formula & space group & theory & V(300 K) from r2SCAN with phonon contributions [Å^3/atom] \\
\hline
MnAl$_2$Ge & Cmcm & r2SCAN, at 300 K with vibrations & 15.18 \\